First-principles data

When RhTe$_6$I$_3$ in R$\bar{3}$c is calculated with r2SCAN+rVV10, the energy spacing of the two uppermost valence bands is 0.00 eV. When Cs$_2$LiCuCl$_4$ in Fddd is calculated with r2SCAN+rVV10, the energy spacing of the two uppermost valence bands is 0.00 eV. When C$_{24}$H$_{32}$N$_8$O$_6$S$_2$ in P$\bar{1}$ is calculated with r2SCAN+rVV10, the energy spacing of the two uppermost valence bands is 0.05 eV. We ran r2SCAN+rVV10 on C$_3$H$_5$N$_9$ in P$\bar{1}$ and found that its energy spacing of the two uppermost valence bands is 0.27 eV.